Simulation summary

- K2NiF6 (potassium nickel fluoride) [Fm-3m]: r2SCAN+U strongest infrared line 655 cm-1, strongest infrared line's intensity 734 km/mol, total infrared intensity 1053 km/mol, highest polar longitudinal frequency 688 cm-1
- CsGeB3O7 [Pna2_1]: r2SCAN meta-GGA strongest infrared line 1217 cm-1, strongest infrared line's intensity 2379 km/mol, total infrared intensity 9204 km/mol, highest polar longitudinal frequency 1523 cm-1